DFT results

ScMg2Au3 (P4/mmm, No. 123) | r²SCAN | E above hull: 22 meV atom⁻¹ | cohesive energy: 3.66 eV atom⁻¹ | total density of states (TDOS) at E_F: 0.40 per eV per atom | bare Sommerfeld coefficient: 5.64 mJ/(mol K²) | D_calc: 10.44 g/cm^3 | formation energy with SOC: -0.720 eV atom⁻¹
ordered BaMg0.75Zn0.25 (Pmm2, No. 25) | r²SCAN | E above hull: 79 meV atom⁻¹ | cohesive energy: 1.88 eV atom⁻¹ | total density of states (TDOS) at E_F: 0.87 per eV per atom | bare Sommerfeld coefficient: 4.10 mJ/(mol K²) | D_calc: 3.31 g/cm^3